Q: What does r2SCAN give for BaSi6ON8 in No. 44?
A: The elastic constant (C11) is 291 GPa, the elastic constant (C12) is 132 GPa, the elastic constant (C13) is 74.1 GPa, the elastic constant (C22) is 409 GPa, the elastic constant (C23) is 82.3 GPa and the elastic constant (C33) is 362 GPa.

Q: What does r²SCAN+rVV10 give for Ca4Sb3 in I-43d?
A: The quadrupole coupling size (Sb) is 66.0 MHz and the highest NQR line (Sb) is 19.8 MHz.

Q: What does r2SCAN give for Au7Cu2Pd2 in No. 71?
A: The permittivity at 633 nm (ε1) is -6.8 and the permittivity at 633 nm (ε2) is 14.

Q: What does r²SCAN+rVV10 with HSE06 band edges give for C on Se's site in 2H-WSe2 in P63/mmc (remark: further charges may be stable)?
A: The transition level above valence band (0/-1) is 0.80 eV and the transition level below conduction band (0/-1) is 0.70 eV.

Task: estimate the r2SCAN result for BiGa14In in No. 38.
Answer: states at the Fermi level 0.40 per eV per atom

Q: What does r²SCAN+rVV10 give for C15H14BrN2O3V in No. 7?
A: The electrons per atom (filled shells, N 2p) is 3.7, the band centre from the valence band top (filled shells, N 2p) is -5.11 eV, the electrons per atom (filled shells, H 1s) is 0.7, the band centre from the valence band top (filled shells, H 1s) is -5.74 eV, the electrons per atom (filled shells, V 3d) is 3.0 and the band centre from the valence band top (filled shells, V 3d) is -3.10 eV.

Task: estimate the r²SCAN+rVV10 with HSE06 band edges result for antisite sulfur on the mercury sublattice in Hg2MgS3 in No. 44 (remark: further charges may be stable).
Answer: transition level above valence band (+2/+1) 0.31 eV, transition level below conduction band (+2/+1) 1.23 eV, transition level above valence band (+1/0) 0.75 eV and transition level below conduction band (+1/0) 0.79 eV

Q: What does r2SCAN give for SrCoAsH in P4/nmm?
A: The density is 5.45 g/cm³, the energy above competing phases is 25 meV/atom, the cohesive energy is 3.60 eV/atom and the states at Fermi level is 0.26 per eV per atom.